Calculated properties

* PtAg (space group Pm-3m): vdW-DF2 volume of the conventional unit cell (Z = 1) 37.10 Å³
* GeVO₄ (space group I4₁md, #109): r²SCAN+U conventional cell volume (24 atoms) 229.4 Å³